DFT results

r²SCAN run on monoclinic CuBSeS [Cc] (remark: signs depend on the cell's orientation) finished: electronic contribution to the Pockels coefficient r51 = 0.63 pm/V, electronic contribution to the Pockels coefficient r42 = -0.59 pm/V, electronic contribution to the Pockels coefficient r11 = -0.08 pm/V, electronic contribution to the Pockels coefficient r23 = -0.57 pm/V, electronic contribution to the Pockels coefficient r13 = 0.60 pm/V, electronic contribution to the Pockels coefficient r62 = 0.21 pm/V
r2SCAN+rVV10 run on film of YMg(111) (Pm-3m) on SiC₂N₄(111) (Pn-3m) finished: shortest interatomic distance across the interface = 2.22 angstrom
HSE06 run on orthorhombic MgMnO(AsO₄) [P2₁2₁2₁] finished: calculated direct gap E_g^dir = 2.98 eV
r2SCAN+U run on cubic K₂Ni₂O₃ [I2₁3] finished: density = 2.98 g/cm3, decomposition energy (negative if stable) = 159 meV/atom
r2SCAN, with independent particles run on tetragonal V₃Mn₂Ru [P4/mmm], gap: HSE06, wavelength: 365, period: 100, width: 30, height: 150 finished: 365 nm refractive index (RI) of the film = 3.63, film extinction coefficient at 365 nm = 4.68
r2SCAN+rVV10 run on monoclinic C₁₄H₁₄N₂Na₂O₅ [Pc] finished: closest O–H contact distance = 0.98 angstrom, closest N–H contact distance = 1.01 angstrom, closest C–H contact distance = 1.08 angstrom, closest C–O contact distance = 1.27 angstrom, closest C–N contact distance = 1.37 angstrom, NN C–C separation = 1.38 angstrom
r2SCAN+U run on Ba2CaCuMn2F14 [C2/c] finished: F rms displacement from equilibrium along a, ⟨u_a²⟩^(1/2), at 298 K = 0.119 angstrom, root mean square displacement (RMSD) of F along the crystallographic b axis at 298 K = 0.117 angstrom, u_rms,∥c(F, 298 K) = 0.122 angstrom
r²SCAN run on orthorhombic Ba₂PdCuAl₄ [Amm2] finished: heat of formation = -0.48 eV per atom
r²SCAN run on rhombohedral Bi₃Mg₂Nb₃O₁₄ [R-3m] finished: ab-plane effective electron mass = 0.99 m_e, electron effective mass along [001] = 0.34 m_e
r2SCAN+U run on monoclinic Cu₂ZnNiO₅ [C2/m] finished: magnetization M = 0.22 Bohr magnetons per atom
r²SCAN run on orthorhombic Ni₂SbTe [Pbcm] finished: average net Bader charge per Ni atom = -0.06 e, average net Bader charge per Sb atom = 0.20 e, average net Bader charge per Te atom = -0.09 e
r²SCAN run on ZrTiCu2Sn4 [P4mm] finished: density of states at the Fermi level with spin-orbit coupling = 0.57 per eV per atom